At the r2SCAN+rVV10 level, Ba2CePaP4 [P2/m] shows a Ce spin moment magnitude (with SOC) of 0.80 μB and a total spin mag. moment incl. SO coupling of 0.84 μB per formula unit. At the r2SCAN level, HfZr3Mn8 [R3m] shows a Hf spin moment magnitude (with SOC) of 0.16 μB and a total spin mag. moment incl. SO coupling of 4.74 μB per formula unit. At the r2SCAN level, KOsO4 [I41/a] shows an Os spin moment magnitude (with SOC) of 0.29 μB. At the r2SCAN level, Ir2VSi [P4/mmm] shows a V spin moment magnitude (with SOC) of 1.44 μB.